Computed values

the (10-14) SnCr8Cu3S16 surface (space group #160) (top layer half a layer of Cu, then Cr4S8) was studied in DFT-r2SCAN, where its average surface energy equals 0.63 J/m^2 and its mean tensile surface stress averaged over in-plane directions equals 0.0 N/m. Within r2SCAN+rVV10, the (011) surface of TeSe (space group P1) (ending in half a plane of Te over Se) is found to have an average surface energy of 0.27 J/m^2 and a mean tensile surface stress averaged over in-plane directions of 0.4 N/m. the (100) L12 Zn3Nb surface (space group #221) (top layer 2 Zn, then NbZn and, on the other side, top layer NbZn, then 2 Zn) was studied in DFT-r2SCAN, where its average surface energy equals 2.01 J/m^2 and its mean tensile surface stress averaged over in-plane directions equals 0.2 N/m. the (101) NiBa2O4 surface (space group #139) (top layer NiO, then O and, on the other side, top layer O, then Ba) was studied in DFT-r2SCAN, where its average surface energy equals 0.93 J/m^2 and its mean tensile surface stress averaged over in-plane directions equals -1.0 N/m. The (110) surface of Cu2GaBS4 (space group I-4) (ending in S over CuGa and, on the other side, ending in CuBS2 over S) was studied in DFT-r2SCAN, where its average surface energy equals 0.48 J/m^2, its energy separation of unfilled surface states below the conduction-band bottom equals 0.81 eV and its mean tensile surface stress averaged over in-plane directions equals 0.7 N/m. the (001) V2TiC2 surface (space group #71) (top layer Ti, then C and, on the other side, top layer C, then V) was studied in DFT-r2SCAN, where its average surface energy equals 3.09 J/m^2 and its mean tensile surface stress averaged over in-plane directions equals -0.3 N/m. Within DFT-r2SCAN, the (100) surface of SnSi2O6 (space group C2/c) (ending in 2 O over Si and, on the other side, ending in O over Sn) is found to have an average surface energy of 1.00 J/m^2, an energy of occupied surface states above the valence band maximum of 0.61 eV, an energy separation of unfilled surface states below the conduction-band bottom of 0.32 eV and a mean tensile surface stress averaged over in-plane directions of 0.9 N/m. Within DFT-r2SCAN, the (101) face of dicobalt nitride (Co2N) (space group #58) (top layer Co, then N) is found to have an average surface energy of 1.14 J/m^2 and a mean tensile surface stress averaged over in-plane directions of 0.2 N/m. Within DFT-r2SCAN, the (001) surface of Y4ScRh5 (space group P4/mmm) (ending in half a plane of Y over Rh, Y, Rh, Y, Rh and Y and, on the other side, ending in half a plane of Y over Rh and Sc) is found to have an average surface energy of 1.77 J/m^2 and a mean tensile surface stress averaged over in-plane directions of 3.7 N/m. Within DFT-r2SCAN, the (11-20) surface of Ca3IrIn3Sn2 (space group P-62m) (ending in 2 In over IrSn2 and, on the other side, ending in In over 2 Ca) is found to have an average surface energy of 0.75 J/m^2 and a mean tensile surface stress averaged over in-plane directions of 0.5 N/m. Within DFT-r2SCAN, the (10-11) NiTaP8 surface (space group #163) (top layer half a layer of P, then P and, on the other side, top layer half a layer of P, then 3 P) is found to have an average surface energy of 1.27 J/m^2 and a mean tensile surface stress averaged over in-plane directions of 1.2 N/m. Within DFT-r2SCAN, the (001) Pr5GeSi2 surface (space group #140) (top layer Ge, then 2 Pr and, on the other side, top layer 2 Pr, then PrSi2) is found to have an average surface energy of 0.87 J/m^2 and a mean tensile surface stress averaged over in-plane directions of 0.2 N/m. Within DFT-r2SCAN, the (10-11) GaHf2C surface (space group #194) (top layer Ga, then Hf and C and, on the other side, top layer Hf, then C) is found to have an average surface energy of 2.19 J/m^2 and a mean tensile surface stress averaged over in-plane directions of 1.7 N/m. Within DFT-r2SCAN, the (001) tetragonal calcium disilicide surface (top layer Ca, then Si and, on the other side, top layer Si, then Si) is found to have an average surface energy of 1.10 J/m^2 and a mean tensile surface stress averaged over in-plane directions of 2.5 N/m. Within DFT-r2SCAN, the (110) surface of MgHgSi2As4 (space group I-4) (ending in As over HgSi and, on the other side, ending in As over MgSi) is found to have an average surface energy of 0.62 J/m^2, an energy separation of unfilled surface states below the conduction-band bottom of 0.29 eV and a mean tensile surface stress averaged over in-plane directions of 0.9 N/m. Within r2SCAN+U, the (10-14) surface of MnSc2SnO6 (space group R3) (ending in O over 2 O) is found to have an average surface energy of 1.35 J/m^2, an energy separation of unfilled surface states below the conduction-band bottom of 0.25 eV and a mean tensile surface stress averaged over in-plane directions of 1.5 N/m.